crystal  space group  functional  result
LaNi₅Zn₇  Imm2  DFT-r2SCAN  shear modulus 44.4 GPa; Young's modulus 119 GPa; Poisson ratio 0.34; density 8.19 g/cm³; hydrostatic bulk modulus 124 GPa; universal anisotropy index 1.6
C₉H₁₂ClN  P-1  r²SCAN+rVV10  shear modulus 4.8 GPa; Young's modulus 12.8 GPa; Poisson ratio 0.33; density 1.29 g/cm³; hydrostatic bulk modulus 12.2 GPa; universal anisotropy index 2.4
Ti₄C₃S  P6₃/mmc  DFT-r2SCAN  shear modulus 166 GPa; Young's modulus 398 GPa
TiRuO₄  Cmmm  DFT-r2SCAN  shear modulus 110 GPa; Young's modulus 288 GPa; Poisson ratio 0.31; density 5.59 g/cm³; hydrostatic bulk modulus 249 GPa; universal anisotropy index 1.9
Zr₆In₅Al  Immm  DFT-r2SCAN  shear modulus 57.1 GPa; Young's modulus 144 GPa; Poisson ratio 0.26; density 7.39 g/cm³; hydrostatic bulk modulus 102 GPa; universal anisotropy index 0.76
CsBr₃  Pnma  r²SCAN+rVV10  shear modulus 3.9 GPa; Young's modulus 10.6 GPa; Poisson ratio 0.36; density 4.08 g/cm³; hydrostatic bulk modulus 12.1 GPa; universal anisotropy index 2.3
Ni₈PdS₈  Fm-3m  DFT-r2SCAN  shear modulus 27.6 GPa; Young's modulus 76.0 GPa; Poisson ratio 0.38; density 5.34 g/cm³; hydrostatic bulk modulus 103 GPa; universal anisotropy index 0.44
La₃PdN  Pnma  DFT-r2SCAN  shear modulus 20.5 GPa; Young's modulus 56.3 GPa; Poisson ratio 0.37; density 7.16 g/cm³; hydrostatic bulk modulus 72.6 GPa; universal anisotropy index 0.15